Computed values

When Y₂Si(PO₄)₂(P₂O₇) (P2₁2₁2, no. 18) is calculated with r2SCAN, the volume of the unit cell (Z = 2) is 625.7 Å³.
We ran r2SCAN on LiGe₂N₃ (Cmc2₁, no. 36) and found that its volume of the unit cell (Z = 12) is 790.6 Å³.
When W₃GaC₂ (P6₃/mmc, no. 194) is calculated with HSE06, the volume of the unit cell (12 atoms) is 147.5 Å³.
We ran PBE on cubic SbK3 (Fm-3m) and found that its volume of the unit cell (16 atoms) is 627.6 Å³.
We ran r2SCAN on FeB-type YCu and found that its volume of the unit cell is 172.0 Å³, its number of formula units Z is 4 and its volume per atom is 21.50 Å³.
We ran HSE06 on Ti10PdPt (C2/m) and found that its volume of the unit cell is 393.3 Å³ and its number of atoms in the cell is 24.
We ran r2SCAN on CsCuF5 (Cc) and found that its volume of the unit cell (Z = 4) is 481.0 Å³.
When NdPt₂ (Fd3̄m, no. 227) is calculated with r2SCAN, the volume of the unit cell (Z = 8) is 466.8 Å³.
When LiHfRh₄Zn₂ (P4/mmm, no. 123) is calculated with r2SCAN, the volume of the unit cell (Z = 1) is 112.6 Å³.
When Zr2Se (P4/nmm) is calculated with LDA, the volume of the unit cell (6 atoms) is 120.0 Å³ and the volume per atom is 20.00 Å³.
We ran r²SCAN+rVV10 on ordered K₀.₅Na₀.₂₅Li₀.₂₅NbO₂ (P3̄m1, no. 164) and found that its volume of the unit cell (16 atoms) is 180.5 Å³ and its volume per atom is 11.28 Å³.
When Cd2Hg2SeTeS2 (Cm) is calculated with Stillinger-Weber (force field), the volume of the unit cell is 442.4 Å³ and the number of atoms in the cell is 16.
We ran optB86b-vdW on NiAs-type TiAs (P6₃/mmc, no. 194) and found that its volume of the unit cell is 70.13 Å³ and its number of formula units Z is 2.
When ordered In₀.₇₅Al₀.₂₅P₀.₅As₀.₅ (P3m1, no. 156) is calculated with PBEsol+D3(BJ), the volume of the unit cell is 200.7 Å³ and the number of atoms in the cell is 8.
We ran revTPSS on TiNi2Al (Fm-3m) and found that its volume of the unit cell (Z = 4) is 198.2 Å³ and its volume per atom is 12.39 Å³.
We ran HSE06 on TlCu₂InCl₆ (R3̄, no. 148) and found that its volume of the unit cell (hexagonal axes) is 856.0 Å³, its number of formula units Z is 3 and its volume per atom is 28.53 Å³.
We ran PET-OMat-S (machine-learned potential) on MoPt₃ (P6₃/mmc, no. 194) and found that its volume of the unit cell is 124.1 Å³ and its number of formula units Z is 2.
When AlB2-type ThSi₂ is calculated with r²SCAN+SOC, the volume of the unit cell (3 atoms) is 61.12 Å³ and the volume per atom is 20.37 Å³.
We ran HSE06 on Ni₅Hg (Cmmm, no. 65) (remark: doubtful: the cell isn't fully relaxed) and found that its volume of the unit cell is 160.9 Å³ and its number of formula units Z is 2.
When Mo₄C₃ (R3̄m, no. 166) is calculated with PET-OMAD-S (machine-learned potential), the volume of the unit cell (hexagonal axes) is 233.7 Å³, the number of atoms in the cell is 21 and the volume per atom is 11.13 Å³.
We ran r²SCAN+rVV10+SOC on WTe2 (Pmn21) and found that its volume of the unit cell is 315.1 Å³, its number of formula units Z is 4 and its volume per atom is 26.25 Å³.
We ran PBEsol on Y2IrNi (P21/m) and found that its volume of the unit cell (Z = 2) is 161.5 Å³ and its volume per atom is 20.18 Å³.
When NaReO₄ (P4̄3m, no. 215) is calculated with r2SCAN, the volume of the unit cell is 99.06 Å³ and the number of formula units Z is 1.
When BaGa₂PbO₆ (R3̄, no. 148) is calculated with vdW-DF2, the volume of the unit cell (hexagonal axes) is 520.0 Å³ and the number of atoms in the cell is 30.